Calculations on Sc3TiN4 (space group Cmmm) with DFT-r2SCAN yield a work of adhesion to Cu(111) by r2SCAN of 1.27 J/m².